{"compound": "CoAg7F12", "space_group": "#2", "method": "r²SCAN+U shifted to the HSE06 gap", "long-wavelength index of refraction": 2.73, "electronic contribution to the dielectric constant": 7.48, "Δn (long-wavelength limit)": 1.611, "refractive-index anisotropy at 589 nm": 1.003, "optical absorption edge at 1 μm⁻¹ (direct transitions only) [eV]": 0.96}
{"compound": "Ba2PoO5", "space_group": "#15", "method": "r²SCAN shifted to the HSE06 gap", "long-wavelength index of refraction": 2.05, "electronic contribution to the dielectric constant": 4.19, "optical constant n at 589 nm": 2.14, "Δn (long-wavelength limit)": 0.017, "refractive-index anisotropy at 589 nm": 0.028, "V_d": 13}
{"compound": "CS2", "space_group": "#64", "method": "r²SCAN+rVV10 shifted to the HSE06 gap", "long-wavelength index of refraction": 2.11, "electronic contribution to the dielectric constant": 4.44, "optical constant n at 589 nm": 2.24, "Δn (long-wavelength limit)": 0.706, "refractive-index anisotropy at 589 nm": 0.864, "V_d": 11}
{"compound": "β-HfNBr", "method": "r²SCAN+rVV10 shifted to the HSE06 gap", "long-wavelength index of refraction": 2.33, "electronic contribution to the dielectric constant": 5.43, "optical constant n at 589 nm": 2.41, "Δn (long-wavelength limit)": 0.033, "refractive-index anisotropy at 589 nm": 0.043, "V_d": 25}